First-principles data

- NbAu3Zn2 [P4/mmm]: DFT (r2SCAN) Nb-4d N(E_F) per eV per Nb atom 1.02, Au-5d N(E_F) per eV per Au atom 0.086, Zn-3d N(E_F) per eV per Zn atom 0.005
- orthorhombic Au2 Ir1 Zn3 [Cmmm]: DFT (r2SCAN) Ir-5d N(E_F) per eV per Ir atom 0.36, Au-5d N(E_F) per eV per Au atom 0.059, Zn-3d N(E_F) per eV per Zn atom 0.009
- tetragonal Mn1 Ni5 Te1 [P4/mmm]: DFT (r2SCAN) Mn-3d N(E_F) per eV per Mn atom 0.12, Ni-3d N(E_F) per eV per Ni atom 0.60, Te-5s N(E_F) per eV per Te atom 0.023, Te-5p N(E_F) per eV per Te atom 0.29
- LaInGa2 [P4/mmm]: DFT (r2SCAN) La-5d N(E_F) per eV per La atom 0.55, La-4f N(E_F) per eV per La atom 0.12, In-5s N(E_F) per eV per In atom 0.071, In-5p N(E_F) per eV per In atom 0.28, Ga-4s N(E_F) per eV per Ga atom 0.084, Ga-4p N(E_F) per eV per Ga atom 0.32
- CaIrSb [Pnma]: DFT (r2SCAN) Ca-3d N(E_F) per eV per Ca atom 0.26, Ir-5d N(E_F) per eV per Ir atom 0.55, Sb-5s N(E_F) per eV per Sb atom 0.042, Sb-5p N(E_F) per eV per Sb atom 0.39
- cubic Ag3 Cs1 F12 Na4 [Im-3]: DFT (r2SCAN) Ag-4d N(E_F) per eV per Ag atom 2.26, F-2p N(E_F) per eV per F atom 0.68
- monoclinic C3 Ge3 Nb4 W2 [C2/c]: DFT (r2SCAN) Nb-4d N(E_F) per eV per Nb atom 0.67, W-5d N(E_F) per eV per W atom 0.79, Ge-4s N(E_F) per eV per Ge atom 0.030, Ge-4p N(E_F) per eV per Ge atom 0.23, C-2p N(E_F) per eV per C atom 0.098
- rhombohedral Cu2 Sb3 [R-3c]: DFT (r2SCAN) Cu-3d N(E_F) per eV per Cu atom 0.11, Sb-5s N(E_F) per eV per Sb atom 0.046, Sb-5p N(E_F) per eV per Sb atom 0.44
- trigonal Ba3 Bi1 Sn8 [P3m1]: DFT (r2SCAN) Ba-5d N(E_F) per eV per Ba atom 0.61, Sn-5s N(E_F) per eV per Sn atom 0.13, Sn-5p N(E_F) per eV per Sn atom 0.49, Bi-6s N(E_F) per eV per Bi atom 0.019, Bi-6p N(E_F) per eV per Bi atom 1.12
- La3Cu4Ag2 [C2/m]: DFT (r2SCAN) La-5d N(E_F) per eV per La atom 1.05, La-4f N(E_F) per eV per La atom 0.13, Cu-3d N(E_F) per eV per Cu atom 0.065, Ag-4d N(E_F) per eV per Ag atom 0.037
- monoclinic C3 Se2 Y6 [C2/m]: DFT (r2SCAN) Y-4d N(E_F) per eV per Y atom 0.53, C-2p N(E_F) per eV per C atom 0.041, Se-4p N(E_F) per eV per Se atom 0.031
- Mg3In5 [Cm]: DFT (r2SCAN) In-5s N(E_F) per eV per In atom 0.11, In-5p N(E_F) per eV per In atom 0.39
- cubic Al12 La4 Ni1 [Im-3m]: DFT (r2SCAN) La-5d N(E_F) per eV per La atom 0.38, La-4f N(E_F) per eV per La atom 0.076, Ni-3d N(E_F) per eV per Ni atom 0.21, Al-3p N(E_F) per eV per Al atom 0.16
- orthorhombic Pt1 Sn3 Sr2 [Fmmm]: DFT (r2SCAN) Sr-4d N(E_F) per eV per Sr atom 0.34, Pt-5d N(E_F) per eV per Pt atom 0.27, Sn-5s N(E_F) per eV per Sn atom 0.011, Sn-5p N(E_F) per eV per Sn atom 0.42
- orthorhombic Al2 Pt1 Zn1 [Cmcm]: DFT (r2SCAN) Pt-5d N(E_F) per eV per Pt atom 0.13, Zn-3d N(E_F) per eV per Zn atom 0.009, Al-3p N(E_F) per eV per Al atom 0.23
- hexagonal Ge1 Ir1 Ti1 [P-62c]: DFT (r2SCAN) Ti-3d N(E_F) per eV per Ti atom 0.72, Ir-5d N(E_F) per eV per Ir atom 0.25, Ge-4s N(E_F) per eV per Ge atom 0.014, Ge-4p N(E_F) per eV per Ge atom 0.15
- tetragonal As2 Ca1 Ge2 [P4₂mc]: DFT (r2SCAN) Ca-3d N(E_F) per eV per Ca atom 0.018, Ge-4s N(E_F) per eV per Ge atom 0.011, Ge-4p N(E_F) per eV per Ge atom 0.010, As-4s N(E_F) per eV per As atom 0.001, As-4p N(E_F) per eV per As atom 0.010
- hexagonal NbS₂ (niobium disulfide) [P6₃mc]: r2SCAN+rVV10 Nb-4d N(E_F) per eV per Nb atom 1.11, S-3p N(E_F) per eV per S atom 0.14
- tetragonal Rh4 Sn6 Y1 [I-42m]: DFT (r2SCAN) Y-4d N(E_F) per eV per Y atom 0.68, Rh-4d N(E_F) per eV per Rh atom 0.52, Sn-5s N(E_F) per eV per Sn atom 0.035, Sn-5p N(E_F) per eV per Sn atom 0.30
- tetragonal Ca3 In2 [P4₂/mnm]: DFT (r2SCAN) Ca-3d N(E_F) per eV per Ca atom 0.46, In-5s N(E_F) per eV per In atom 0.028, In-5p N(E_F) per eV per In atom 0.55
- tetragonal Ga1 La1 Ni1 Rh1 Sb1 [P4/nmm]: DFT (r2SCAN) La-5d N(E_F) per eV per La atom 0.74, La-4f N(E_F) per eV per La atom 0.072, Ni-3d N(E_F) per eV per Ni atom 0.46, Rh-4d N(E_F) per eV per Rh atom 0.78, Ga-4s N(E_F) per eV per Ga atom 0.024, Ga-4p N(E_F) per eV per Ga atom 0.41
- monoclinic Au2 Pd3 Zn4 [C2/m]: DFT (r2SCAN) Pd-4d N(E_F) per eV per Pd atom 0.19, Au-5d N(E_F) per eV per Au atom 0.057, Zn-3d N(E_F) per eV per Zn atom 0.007
- tetragonal Cu1 Pd2 Ta1 [I4/mmm]: DFT (r2SCAN) Ta-5d N(E_F) per eV per Ta atom 1.16, Pd-4d N(E_F) per eV per Pd atom 0.17, Cu-3d N(E_F) per eV per Cu atom 0.066
- IrPdAl2 [P4/mmm]: DFT (r2SCAN) Ir-5d N(E_F) per eV per Ir atom 0.41, Pd-4d N(E_F) per eV per Pd atom 0.20, Al-3p N(E_F) per eV per Al atom 0.21
- monoclinic Ge1 Ni5 [C2/m]: DFT (r2SCAN) Ni-3d N(E_F) per eV per Ni atom 0.97, Ge-4s N(E_F) per eV per Ge atom 0.072, Ge-4p N(E_F) per eV per Ge atom 0.20
- trigonal Ga2 N2 Nb1 Ti3 [P3m1]: DFT (r2SCAN) Ti-3d N(E_F) per eV per Ti atom 0.87, Nb-4d N(E_F) per eV per Nb atom 0.69, Ga-4s N(E_F) per eV per Ga atom 0.007, Ga-4p N(E_F) per eV per Ga atom 0.15, N-2p N(E_F) per eV per N atom 0.059
- monoclinic Au1 Bi2 Pd6 [C2/m]: DFT (r2SCAN) Pd-4d N(E_F) per eV per Pd atom 0.29, Au-5d N(E_F) per eV per Au atom 0.084, Bi-6s N(E_F) per eV per Bi atom 0.062, Bi-6p N(E_F) per eV per Bi atom 0.38
- tetragonal Pd6 Sc1 Tl1 [P4/mmm]: DFT (r2SCAN) Sc-3d N(E_F) per eV per Sc atom 0.21, Pd-4d N(E_F) per eV per Pd atom 0.56, Tl-6s N(E_F) per eV per Tl atom 0.11, Tl-6p N(E_F) per eV per Tl atom 0.11
- CaLa3Ru [P1]: DFT (r2SCAN) Ca-3d N(E_F) per eV per Ca atom 0.56, La-5d N(E_F) per eV per La atom 1.03, La-4f N(E_F) per eV per La atom 0.082, Ru-4d N(E_F) per eV per Ru atom 0.26
- tetragonal Al2 Au1 La1 Zn1 [I-4m2]: DFT (r2SCAN) La-5d N(E_F) per eV per La atom 0.68, La-4f N(E_F) per eV per La atom 0.076, Au-5d N(E_F) per eV per Au atom 0.081, Zn-3d N(E_F) per eV per Zn atom 0.011, Al-3p N(E_F) per eV per Al atom 0.32
- monoclinic Ba1 F1 Sb1 [P2₁/m]: r2SCAN+rVV10 Ba-5d N(E_F) per eV per Ba atom 0.051, Sb-5s N(E_F) per eV per Sb atom 0.019, Sb-5p N(E_F) per eV per Sb atom 0.18, F-2p N(E_F) per eV per F atom 0.004
- tetragonal Co1 Ir2 Ni1 [I-4m2]: DFT (r2SCAN) Co-3d N(E_F) per eV per Co atom 0.99, Ni-3d N(E_F) per eV per Ni atom 0.66, Ir-5d N(E_F) per eV per Ir atom 0.56